## Sr4MoVO8 [Cmmm], neutral Sr vacancy (site 2 of 2), 28-atom cell
DFT (r2SCAN) results
remark: doubtful
spin polarization around the Fermi energy: 54.62 %
M_tot per cell: 3.272 μ_B

## Ti4NbCo5 [P4/mmm], at 8 GPa
rMS-RPBEl results
spin polarization around the Fermi energy: 29.56 %

## monoclinic BaCe2O6Sr3 [C2, No. 5]
DFT (PBEsol) results
spin polarization around the Fermi energy: 56.35 %
largest local magnetic moment (spin contribution): 0.834 μ_B